DFT results

Within GGA-PBE, Co2ZrSi6 (space group I4/mmm) is found to have a cell volume V (18 atoms) of 267.6 Å³.

CaMgCl2Br2 (space group Cm) was studied in DFT-LDA, where its cell volume V equals 301.2 Å³ and its number of formula units Z equals 2.

Zr4S6SeTe (space group P3m1) was studied in rev-vdW-DF2, where its cell volume V (12 atoms) equals 283.4 Å³.

Hf2VTaSi4 (space group Pmmm) was studied in GGA-PBE, where its cell volume V (8 atoms) equals 128.0 Å³ and its volume per atom equals 16.00 Å³.

PtIrO4 (space group Cmmm) was studied in GGA-PBEsol, where its cell volume V (Z = 2) equals 128.3 Å³.

ReK2I4Cl2 (space group I4/mmm) was studied in SevenNet-0 (machine-learned potential), where its cell volume V (Z = 2) equals 677.3 Å³ and its volume per atom equals 37.63 Å³.

Within MACE-MPA-0 (machine-learned potential), LuTiSi (space group P4/nmm) is found to have a cell volume V of 116.0 Å³, a number of formula units Z of 2 and a volume per atom of 19.33 Å³.

V3O5 (space group P-1) was studied in r²SCAN+U, where its cell volume V equals 164.8 Å³ and its number of formula units Z equals 2.

Sr2TeBr2 (space group R-3m) was studied in r²SCAN+rVV10, where its cell volume V (hexagonal axes, Z = 3) equals 554.7 Å³ and its volume per atom equals 36.98 Å³.

Within GGA-PBEsol, NiPt2Fe (space group Pmmm) is found to have a cell volume V of 52.46 Å³, a number of formula units Z of 1 and a volume per atom of 13.11 Å³.

In3Ga2P2As3 (space group C2) was studied in GGA-PBEsol, where its cell volume V equals 494.4 Å³, its number of formula units Z equals 2 and its volume per atom equals 24.72 Å³.

PdHf6Sb (space group Pm-3) was studied in GGA-PBEsol, where its cell volume V (8 atoms) equals 160.1 Å³ and its volume per atom equals 20.02 Å³.

Within GGA-PBEsol, ZrS (space group P63mc) is found to have a cell volume V of 83.62 Å³ and a number of formula units Z of 2.

Rb2HOCl (space group P21/m) was studied in GGA-PBEsol, where its cell volume V equals 235.2 Å³ and its number of formula units Z equals 2.

Within GGA-PBE, 9R-RuBaO3 is found to have a cell volume V (hexagonal axes) of 634.0 Å³, a number of atoms in the cell of 45 and a volume per atom of 14.09 Å³.

Within r²SCAN, ZnLi2I4 (space group Cmmm) is found to have a cell volume V (14 atoms) of 421.7 Å³.

Within r²SCAN+rVV10, ThGeS (space group I4/mmm) is found to have a cell volume V of 267.2 Å³, a number of formula units Z of 4 and a volume per atom of 22.27 Å³.

Within CHGNet 0.3.0 (machine-learned potential), orthorhombic perovskite TiBaO3 is found to have a cell volume V (10 atoms) of 135.9 Å³.

Within r²SCAN, NaZnInS3O12 (space group R3c) is found to have a cell volume V (hexagonal axes, 108 atoms) of 1450 Å³.

Within r²SCAN, MgEu9B20O41S2 (space group P63/m) is found to have a cell volume V of 1482 Å³ and a number of formula units Z of 2.

Within r²SCAN+D4, orthorhombic ZnGeN2 (space group Pna21) is found to have a cell volume V (16 atoms) of 180.0 Å³.

Within DFT-LDA, Bi2Na2O2SSe (space group P4mm) is found to have a cell volume V of 145.3 Å³ and a number of atoms in the cell of 8.

Within HSE, In2CdY (space group C2/m) is found to have a cell volume V of 192.6 Å³ and a number of atoms in the cell of 8.

MgCaSrAsSb (space group Cmc21) was studied in GGA-PBEsol, where its cell volume V equals 573.6 Å³, its number of atoms in the cell equals 20 and its volume per atom equals 28.68 Å³.

Within r²SCAN, SnHfO4 (space group Cmmm) is found to have a cell volume V (Z = 2) of 148.2 Å³.

Within r²SCAN+rVV10, BaLa2Te4 (space group I-42d) is found to have a cell volume V of 960.4 Å³ and a number of formula units Z of 4.

GaAsO3 (space group P6322) was studied in r²SCAN+rVV10, where its cell volume V equals 261.2 Å³ and its number of formula units Z equals 4.

NiSrSeO6 (space group P312) was studied in SG4, where its cell volume V (Z = 1) equals 110.8 Å³.

Within r²SCAN, NiMn3C (space group Pm-3m) is found to have a cell volume V of 58.95 Å³ and a number of atoms in the cell of 5.

Within r²SCAN, Tc3As7 (space group Im-3m) is found to have a cell volume V of 673.2 Å³ and a number of formula units Z of 4.

Within r²SCAN+rVV10, AlZnPSe (space group R3m) is found to have a cell volume V (hexagonal axes, Z = 3) of 255.6 Å³.

monoclinic YNa3Cl6 (space group P21/c) was studied in r²SCAN+rVV10, where its cell volume V (Z = 2) equals 486.4 Å³.